| Compound | Symmetry | Case | Theory | Distance from K to its farthest first-shell neighbor [Å] | Average lateral strain [%] |
|---|---|---|---|---|---|
| Ti₄K₂O₉ | C2/m, #12 | under uniaxial strain of +2.4% in the [010] direction | HSE06 hybrid DFT | 3.562 | -0.746 |